Calculated properties

When Y5ScMg6 (Cmmm) is calculated with r2SCAN, the plasma frequency is 3.35 eV, the root mean square (RMS) electron velocity on the Fermi surface is 3.30 ×10⁵ m/s, the ρλ is 15.8 ×10⁻¹⁶ Ω m², the ħω_p,min is 3.13 eV, the plasma frequency along the direction where it is highest is 3.54 eV and the electrical resistivity times electron mean free path (ρ·λ) for transport along the best axis is 13.8 ×10⁻¹⁶ Ω m².
When CeFeCl6 (C2/m) is calculated with r2SCAN+U+rVV10 shifted to the HSE06 gap, the static index of refraction (electronic only) is 2.07, the ion-clamped dielectric constant is 4.27, the n(589 nm) is 1.65, the Δn (long-wavelength limit) is 0.240, the birefringence at 589 nm is 2.217 and the direct optical absorption onset E_onset at 1 μm⁻¹ is 1.81 eV.
We ran r2SCAN on Sc2PdGe (Fm-3m) and found that its volumetric mass density is 6.11 g/cm3, its formation energy ΔEcp relative to the most competing phases is 86 meV per atom, its cohesion energy is 4.85 eV/atom and its density of states at the Fermi level is 0.53 per eV per atom.
We ran r2SCAN on a substitutional lithium impurity at the manganese site (LiMn) in MnAl6 (Cmcm) (substitution level 1/4) and found that its average DOS within approximately ±0.4 eV of the Fermi level is 0.342 states/eV per atom.
We ran r2SCAN on YPdP (P63/mmc) and found that its Im ε_inter at ħω = 3 eV is 8.0 and its Im ε_inter at ħω = 5 eV is 6.9.
We ran r2SCAN on ordered Hf0.75Zr0.25 (Cmmm) and found that its ρ(300 K) is 34.0 μΩ cm.
When a neutral O interstitial in LiMnO2 (Fddd) (32-atom cell, from the pure elements) is calculated with SOGGA (remark: doubtful: it includes the strain energy of another functional's geometry), the formation enthalpy is 1.67 eV.
We ran r2SCAN on YScO3 (P63cm) (T/K = 300) and found that its cubic-to-harmonic force ratio in percent at classical thermal displacements is 15, its percent 4-phonon contribution to τ⁻¹ of heat-carrying phonons is 4 and its Wigner coherence term as a percentage of total κL is 6.
When C3H4KN7O (P21) is calculated with r2SCAN+rVV10 and r2SCAN, the maximum squared thickness-shear coupling factor is 1.8 %, the maximum effective transverse piezoelectric coefficient e31,f is 0.35 C m⁻² and the energy harvesting figure of merit in the optimum orientation is 2.9 GPa.
We ran r2SCAN+rVV10 shifted to the HSE06 gap on TlHg2TcCl8 (P-1) and found that its static index of refraction (electronic only) is 2.25, its ion-clamped dielectric constant is 5.05, its Δn (long-wavelength limit) is 0.558, its birefringence at 589 nm is 0.788 and its direct optical absorption onset E_onset at 1 μm⁻¹ is 1.97 eV.
When BiTiSbO6 (P-31c) (T/K = 300) is calculated with r2SCAN, the median vg (heat carriers) is 2.0 km/s.
We ran r2SCAN+SOC on free carriers (electrons) in Bi2TeO6 (P21/c) and found that its Seebeck coefficient at room temperature and a carrier concentration of 1e+18 cm⁻³ is -691 μV/K, its Seebeck coefficient at room temperature and a carrier concentration of 1e+19 cm⁻³ is -492 μV/K, its Seebeck coefficient at room temperature and a carrier concentration of 1e+20 cm⁻³ is -297 μV/K and its Seebeck coefficient at room temperature and a carrier concentration of 1e+21 cm⁻³ is -118 μV/K.